cubic hafnium(IV) nitride by r2SCAN (remark: signs depend on the cell's orientation) → Pockels coefficient (r41) 0.91 pm/V